Compound	Space group	Functional	Remark	Result
Rh4CoNiAl6	C2/m, No. 12	r²SCAN	-	mean atomic volume 12.7 Å3/atom
Pb5Bi2S8	P-3m1	r2SCAN+rVV10	-	E_f -0.58 eV/atom
Ca2In on 6H-SiC(0001)	-	r2SCAN with HSE06 band edges	this method failed its lab check	n-SBH 0.84 eV; p-SBH 2.07 eV
YPd4In	F-43m, No. 216	r²SCAN	-	plasma frequency 3.59 eV; √⟨v_F²⟩ 4.33 ×10⁵ m/s; ρ·λ 17.9 ×10⁻¹⁶ Ω m²
Y2Bi2O7	Fd-3m, No. 227	HSE06	-	size of the largest magnetic moment inside any oxygen atomic sphere 0.23 Bohr magnetons; size of the largest magnetic moment inside any bismuth atomic sphere 0.12 Bohr magnetons
TiVW	P4/nmm, No. 129	r²SCAN	-	net magnetic moment μ 0.00 μB per atom
Ag5Ga	C2/m, No. 12	r²SCAN	-	mean net atomic charge of Ag from Bader analysis -0.05 e; mean net atomic charge of Ga from Bader analysis 0.27 e
K3CuMg2Cl9	C2/m	r²SCAN	-	splitting between the top valence band and the next same-spin band 0.34 eV